Calculated properties

crystal	space group	system	functional	relative energy vs. P4/mmm ordering [meV atom⁻¹]
Mn3 Nb2 Ta1	I4/mmm	I4/mmm order with 56% unlike pairs	MACE-MPA-0 (machine-learned potential)	-0.117